First-principles data

We ran r²SCAN on Ba2LaCu6 (P6/mmm) and found that its mean Bader charge (Ba) is 1.15 e, its mean Bader charge (La) is 1.46 e and its mean Bader charge (Cu) is -0.63 e. We ran r²SCAN on Zn$_2$Al$_2$S$_5$ (No. 4) and found that its mean Bader charge (Zn) is 0.97 e, its mean Bader charge (Al) is 2.35 e and its mean Bader charge (S) is -1.33 e. We ran r²SCAN+rVV10 on ScSbTe (No. 62) and found that its mean Bader charge (Sc) is 1.59 e, its mean Bader charge (Sb) is -0.55 e and its mean Bader charge (Te) is -1.05 e. We ran r²SCAN+rVV10 on NaTlTe$_2$ (No. 187) and found that its mean Bader charge (Na) is 0.85 e, its mean Bader charge (Tl) is 0.44 e and its mean Bader charge (Te) is -0.64 e. When Ca$_2$HfS$_4$ (No. 65) is calculated with r²SCAN, the mean Bader charge (Ca) is 1.53 e, the mean Bader charge (Hf) is 2.29 e and the mean Bader charge (S) is -1.33 e. We ran r²SCAN on NiCu (No. 166) and found that its mean Bader charge (Ni) is -0.01 e and its mean Bader charge (Cu) is 0.01 e. When η-Ti$_3$N$_2$ is calculated with r²SCAN, the mean Bader charge (Ti) is 1.22 e and the mean Bader charge (N) is -1.84 e. When ordered Rb$_{0.5}$K$_{0.25}$Na$_{0.25}$Pb (No. 63) is calculated with r²SCAN, the mean Bader charge (Rb) is 0.71 e, the mean Bader charge (K) is 0.78 e, the mean Bader charge (Na) is 0.77 e and the mean Bader charge (Pb) is -0.74 e. We ran r²SCAN on Zr$_6$AlSn (No. 123) and found that its mean Bader charge (Zr) is 0.49 e, its mean Bader charge (Al) is -1.27 e and its mean Bader charge (Sn) is -1.65 e. When AuPb$_3$ (No. 121) is calculated with r²SCAN, the mean Bader charge (Au) is -0.78 e and the mean Bader charge (Pb) is 0.26 e. When Na$_3$Tl$_2$RuO$_6$ (No. 12) is calculated with r²SCAN, the mean Bader charge (Na) is 0.87 e, the mean Bader charge (Tl) is 1.23 e, the mean Bader charge (Ru) is 1.78 e and the mean Bader charge (O) is -1.14 e. We ran r²SCAN on NaGaGe2O6 (C2/c) and found that its mean Bader charge (Na) is 0.89 e, its mean Bader charge (Ga) is 2.05 e, its mean Bader charge (Ge) is 2.50 e and its mean Bader charge (O) is -1.32 e. When CsAg$_2$BiS$_3$ (No. 14) is calculated with r²SCAN+rVV10, the mean Bader charge (Cs) is 0.80 e, the mean Bader charge (Ag) is 0.30 e, the mean Bader charge (Bi) is 1.36 e and the mean Bader charge (S) is -0.92 e. We ran r²SCAN on Ba3Pd2 (R-3) and found that its mean Bader charge (Ba) is 0.98 e and its mean Bader charge (Pd) is -1.46 e. When SrFeZnP (No. 129) is calculated with r²SCAN+rVV10, the mean Bader charge (Sr) is 1.34 e, the mean Bader charge (Fe) is 0.44 e, the mean Bader charge (Zn) is -0.45 e and the mean Bader charge (P) is -1.32 e. When BaInGe$_2$S$_6$ (No. 15) is calculated with r²SCAN+rVV10, the mean Bader charge (Ba) is 1.53 e, the mean Bader charge (In) is 1.44 e, the mean Bader charge (Ge) is 1.26 e and the mean Bader charge (S) is -0.91 e.